{"compound": "Y₈RuAu₂", "space_group": "C2/m, no. 12", "method": "DFT-r2SCAN", "Fermi-level DOS projected onto Y 4d orbitals (per eV per Y atom)": 0.65, "Fermi-level DOS projected onto Ru 4d orbitals (per eV per Ru atom)": 0.21, "Fermi-level DOS projected onto Au 5d orbitals (per eV per Au atom)": 0.065}
{"compound": "Pd₂Au", "space_group": "Immm, no. 71", "method": "DFT-r2SCAN", "average Bader volume per Pd atom [Å³]": 15.1, "average Bader volume per Au atom [Å³]": 17.1}
{"compound": "Be3N2", "space_group": "P63/mmc", "method": "DFT-r2SCAN", "E above hull [meV/atom]": 31, "cohesive energy of the solid [eV/atom]": 5.38, "mass per unit volume [g/cc]": 2.70, "measured": "density 2.71 g/cm³ (β, hexagonal, theoretical density)"}
{"compound": "Ge-Te-As-Sb glass (31 at.% Te, 17 at.% As and 10 at.% Sb, balance Ge)", "method": "DFT-r2SCAN", "remark": "a learned potential made the glass", "low-frequency dielectric constant": 30.329}
{"compound": "MgAuIn2", "space_group": "Cmcm", "method": "DFT-r2SCAN", "ε′(633 nm)": -16, "imaginary part of the dielectric function at 633 nm": 36}
{"compound": "Na2BaSrBr6", "space_group": "R3", "method": "r2SCAN+rVV10", "theoretical electronic band gap [eV]": 5.0}
{"compound": "Zr₂AgSn", "space_group": "P4/mmm, no. 123", "system": "119Sn Mössbauer spectroscopy", "method": "DFT-r2SCAN", "isomer shift at Sn nuclei (CaSnO₃ or SnO₂ standard) [mm/s]": 1.69, "electric quadrupole splitting at the tin nucleus [mm/s]": 0.87, "main component Vzz of the EFG tensor at Sn [×10²¹ V/m²]": -10.6, "ηQ(Sn)": 0.00}
{"compound": "beta-Ga₂O₃", "method": "DFT-r2SCAN", "ν of the strongest IR band [cm^-1]": 567, "integrated IR intensity (strongest peak) [km/mol]": 665, "total integrated IR intensity [km/mol]": 3209, "max. polar LO freq. [cm^-1]": 791}